Calculated properties

1. a-(ZnO)₀.₄₆₂(SnO₂)₀.₃₈₂(Ga₂O₃)₀.₁₅₆: r2SCAN with HSE06's shift (remark: a learned potential made the glass) refractive index at 633 nm 2.031
2. a-C₂₈N₂₇Si₂₆B₁₉ (2.899 g/cm3): r2SCAN with HSE06's shift (remark: a learned potential made the glass; this method failed a lab check: refractive index) refractive index at 633 nm 2.580
3. a-N₅₄Si₄₆ (2.964 g/cm3): r2SCAN with HSE06's shift (remark: a learned potential made the glass; this method failed a lab check: refractive index) refractive index at 633 nm 2.218
4. amorphous In71Ga19Si10 oxide: r2SCAN with HSE06's shift (remark: a learned potential made the glass) refractive index at 633 nm 2.018